Computed values

antifluorite dipotassium telluride by AM05 → volume of the conventional unit cell (Z = 4) 547.0 Å³
KVSO$_{6}$ [P2$_{1}$2$_{1}$2$_{1}$] by PET-OMAD-S (machine-learned potential) → volume of the conventional unit cell (Z = 4) 509.7 Å³, volume per atom 14.16 Å³
Ca5Te3O14 [Cmce] by r2SCAN → volume of the conventional unit cell 1138 Å³, number of formula units Z 4
LiTbO$_{2}$ [Pnma] by r2SCAN → volume of the conventional unit cell (Z = 4) 201.1 Å³
Bi14Mo5O36 [C2] by r2SCAN → volume of the conventional unit cell (Z = 2) 1669 Å³
SiO2 [P6222] by r2SCAN → volume of the conventional unit cell 122.9 Å³, number of atoms in the cell 9
Pt$_{2}$Se$_{3}$Te [P2$_{1}$/m] by r2SCAN+D3(BJ) → volume of the conventional unit cell 263.8 Å³, number of atoms in the cell 12, volume per atom 21.98 Å³
LiSr$_{3}$Pd [P$\bar{1}$] by r2SCAN → volume of the conventional unit cell 364.9 Å³, number of formula units Z 2, volume per atom 36.49 Å³
Mg$_{3}$BN$_{3}$ (magnesium boronitride) [P4/mmm] by r2SCANh → volume of the conventional unit cell 74.20 Å³, number of atoms in the cell 7
α-trimagnesium diantimonide by PBE+D3 → volume of the conventional unit cell (5 atoms) 129.0 Å³
Pb2MgWO6 [Pnma] by r2SCAN → volume of the conventional unit cell (Z = 4) 522.0 Å³
Ca$_{6}$Sn$_{2}$NH [Fm$\bar{3}$m] by r2SCAN → volume of the conventional unit cell 945.6 Å³, number of formula units Z 4, volume per atom 23.64 Å³
Y$_{2}$CoIr$_{2}$Ni [C2/m] by r2SCAN → volume of the conventional unit cell 195.9 Å³, number of formula units Z 2
ZnPd3O7 [P-1] by r2SCAN → volume of the conventional unit cell (22 atoms) 256.1 Å³, volume per atom 11.64 Å³
akimotoite (magnesium metasilicate) by MACE-MPA-0+D3(BJ) (machine-learned potential) → volume of the conventional unit cell (hexagonal axes) 265.3 Å³, number of atoms in the cell 30
stannite Cu2MnSnS4 [I-42m] by SevenNet-0 (machine-learned potential) → volume of the conventional unit cell (Z = 2) 330.1 Å³, volume per atom 20.63 Å³